hexagonal La₃Mn₂C₆ (P6₃/m) by DFT (r2SCAN) → volume of the unit cell 331.8 Å³, number of atoms in the cell 22